Computed values

ThBeO3 in #221 by r2SCANh => cell volume per atom 9.6 Å3/atom
TlAgO(SeO4) in C2/c by DFT (r2SCAN) => cell volume per atom 14.7 Å3/atom
TiSi3C4 in P-4m2 by DFT (r2SCAN) => cell volume per atom 11.0 Å3/atom
Zn2Ag3Ba in #63 by DFT (r2SCAN) => cell volume per atom 21.9 Å3/atom